TiTa4W3 (space group Pmmm) / the bands' velocities (r2SCAN, with PBEsol's spin-orbit correction) / plasma energy in r2SCAN, with any correction for spin-orbit coupling: 5.38 eV